DFT results

[r²SCAN+rVV10] Na2Pa2Te5 [Cmce, No. 64]: volume of the unit cell (36 atoms) = 1109 Å³
[r²SCAN+rVV10] La5Pb3I [P63/mcm, No. 193]: volume of the unit cell = 596.0 Å³, number of atoms in the cell = 18
[r²SCAN] RaIr4S8 [C2/m, No. 12]: volume of the unit cell (26 atoms) = 487.2 Å³
[r²SCAN] SrNi4Si [P-6m2]: volume of the unit cell (Z = 1) = 86.04 Å³
[optB86b-vdW] V4WC4N [R-3m, No. 166]: volume of the unit cell (hexagonal axes) = 276.3 Å³, number of formula units Z = 3
[HSE06] SrPtZnAl2 [I4mm, No. 107]: volume of the unit cell (Z = 2) = 206.4 Å³, volume per atom = 20.64 Å³
[SevenNet-l3i5 (machine-learned potential)] CsCl-type MgY: volume of the unit cell (Z = 1) = 55.02 Å³
[r²SCAN] Cr4GaGeC2 [P-6m2, No. 187]: volume of the unit cell = 95.12 Å³, number of atoms in the cell = 8